Computed values

Calculations on monoclinic Mg3ZnSi2O8 (Cm) (ε_[001] = +2%, uniaxial) with HSE06 yield a maximum distance from Si to its first-shell neighbors of 1.869 Å and a mean transverse strain ε_trans of -0.485 %.